FeCo3Rh4As8 (Cm)
functional: r2SCAN
DOS within ~0.4 eV of E_F: 0.476 states/eV per atom
mixing energy relative to CoRhAs2 and FeRhAs2 in the Pmn21 structure: -2.406 meV atom⁻¹

IrPd2Zn3Ga3 (P-62m)
functional: r2SCAN
density of states at the Fermi energy: 0.27 per eV per atom

LaLuO3 (Pnma), O 1s XPS peak
functional: HSE06
binding energy below the valence band edge: 526.07 eV

Zr2TiNiIr2Al3 (Amm2)
functional: r2SCAN
modulus of elasticity in shear: 75.0 GPa
Young's modulus: 196 GPa
Poisson's ratio: 0.31
mass per unit volume: 8.63 g/cm3
bulk modulus B: 169 GPa
A^U: 1.1

Sc(OH)Br2·5H2O (P-1)
functional: r²SCAN+rVV10
E_above_hull: 0.0 meV atom⁻¹
cohesive energy: 3.85 eV atom⁻¹
mass per unit volume: 2.30 g/cm3

Pb3SnTe4 (P4/mmm), Te vacancy, site 1d at 0.5 0.5 0.5
functional: r²SCAN+rVV10 with HSE06 band edges
remark: further charges may be stable
(2+/0) transition level above the valence band: 0.28 eV
(2+/0) transition level below the conduction band: 0.37 eV

Ag2BiGeS4 (Pmn21)
functional: r²SCAN+rVV10
N_4d(E_F) of Ag in states/(eV·Ag atom): 0.013
N_6s(E_F) of Bi in states/(eV·Bi atom): 0.007
N_6p(E_F) of Bi in states/(eV·Bi atom): 0.69
N_4s(E_F) of Ge in states/(eV·Ge atom): 0.072
N_4p(E_F) of Ge in states/(eV·Ge atom): 0.056
N_3p(E_F) of S in states/(eV·S atom): 0.085

C6H8CdI2N4 (C2/c)
functional: r²SCAN+rVV10
E_above_hull: 221 meV atom⁻¹
cohesive energy: 4.32 eV atom⁻¹
mass per unit volume: 2.95 g/cm3
heat of formation with spin-orbit effects included: -0.108 eV atom⁻¹

TiGeTe4 (Cmc21), p-type transport
functional: HSE06 + SOC
S at carrier concentration 1e+18 cm⁻³ and T = 300 K: 402 uV/K
S at carrier concentration 1e+19 cm⁻³ and T = 300 K: 212 uV/K
S at carrier concentration 1e+20 cm⁻³ and T = 300 K: 97 uV/K
S at carrier concentration 1e+21 cm⁻³ and T = 300 K: 33 uV/K

zircon-type ZrSiO4, N_O–Y_Zr center
functional: PBE0
remark: the host may rearrange around N_O–Y_Zr(+1)
pair binding energy (N_O (q = +2) + Y_Zr (q = -1) ⇌ (N_O–Y_Zr) (q = +1), > 0 is attractive): 0.73 eV

Ba2AuZnN (P21/m)
functional: r²SCAN+rVV10
width of the energy range where the principal components of Re ε differ in sign: 0.00 eV
mean ε2 over 800–2500 nm (interband only, no Drude term): 13

YAg3Cl6 (R-3)
functional: HSE06
calculated band gap: 4.45 eV

InAlSe2 (I4/mcm), p-type transport
functional: HSE06 + SOC
S at carrier concentration 1e+18 cm⁻³ and T = 900 K: -1 uV/K
S at carrier concentration 1e+19 cm⁻³ and T = 900 K: 1 uV/K
S at carrier concentration 1e+20 cm⁻³ and T = 900 K: 20 uV/K
S at carrier concentration 1e+21 cm⁻³ and T = 900 K: 73 uV/K

Zr2Pd5Pt (Pbam)
functional: r2SCAN
distance between the nearest zirconium and platinum atoms: 2.81 Å
shortest Pd–Pd distance: 2.82 Å

delta′-LiAl3
functional: r²SCAN+rVV10
lattice parameter a: 3.996 Å
measured: a = 4.01 Å (δ' (L12))

SrMgCoF6 (P-31c)
functional: HSE06
max. abs. magnetic moment per Co atom (within atomic spheres): 2.66 μ_B

Cu3NiS4 (I-42m)
functional: r2SCAN
remark: metallic, and in good metals electrons carry most of the heat
K/G: 4.45
P-wave velocity V_P: 5.01 km s⁻¹
transverse acoustic velocity: 2.08 km s⁻¹
mean sound speed: 2.36 km s⁻¹
θ_D: 272 K
minimum lattice thermal conductivity: 0.77 W/mK

Na3VP3O9N (P213)
functional: r²SCAN+U
C11: 78.0 GPa
C12: 49.0 GPa
C44: 42.5 GPa

Nb4Zn (C2/m)
functional: r2SCAN
N_4d(E_F) of Nb in states/(eV·Nb atom): 1.01
N_3d(E_F) of Zn in states/(eV·Zn atom): 0.026

GaCl4 (C2/m)
functional: r²SCAN+rVV10 shifted to the HSE06 gap
real part of the refractive index for E ∥ b at 589 nm: 1.64
index of refraction at 589 nm for light polarized 9° from the c-axis: 1.71
n(589 nm) nearly ⊥ bc: 1.87

amorphous Si3N4, La on Si's site, mean over sites
functional: HSE06
remark: this method missed its lab check in oxides; a learned potential made the glass; only 2 of 6 sites gave a value
vertical transition level (0 → -1) relative to the valence band maximum: 1.61 eV
vertical charge transition level below the CBM, charge 0 to -1: 2.56 eV

Ca3Pd2Au7 (R-3m)
functional: r2SCAN
ρλ figure of merit along the worst transport axis: 21.3 ×10⁻¹⁶ Ω m²

La2BiO5 (C2)
functional: r2SCAN
calculated band gap: 1.31 eV

FePt3 (I4/mmm)
functional: r2SCAN
magnetic moment per atom: 1.07 μB per atom
measured: FePt3 (disordered, Fm-3m): saturation moment per atom = 1 μB (disordered by plastic deformation, 24.9 at.% Fe)

TlCu2Se3 (Cc)
functional: r2SCAN
thermal-conductivity-weighted median phonon mean free path at room temperature from r2SCAN BTE calculations: 170.9 nm
four-phonon (4ph) share of scattering among the phonons responsible for heat transport at room temperature from the Peierls–Boltzmann equation in r2SCAN: 13.4 %

ZnTiO3 (Cmc21)
functional: r2SCAN
electron effective mass: 3.10 m₀

ZrAs2 (P4/nmm)
functional: r2SCAN
density of states at the Fermi energy: 0.34 per eV per atom

Ba2InP2 (Cmc21)
functional: r²SCAN+rVV10
remark: has imaginary modes; without LO-TO splitting
highest optical phonon frequency at Γ: 269 cm⁻¹

Rb2PbCl4 (Pbam)
functional: r²SCAN+rVV10
DOS-weighted average of E − E_VBM over occupied Cl 3p states: -1.66 eV

In5Ga2N7 (R3m)
functional: MACE-MPA-0 (machine-learned potential)
bulk modulus B: 120 GPa

hexagonal InGaO3 (P63/mmc), interstitial O
functional: HSE06
zero-phonon line for electron capture in charge state +1: 2.21 eV
structural relaxation energy after a defect of charge +1 captures an electron: 1.88 eV

GaAlP2 (P-4m2), Al_i, in the growth that favours it most
functional: r²SCAN with HSE06 band edges
remark: further charges may be stable
defect formation energy at the valence band maximum (q = +3): 0.32 eV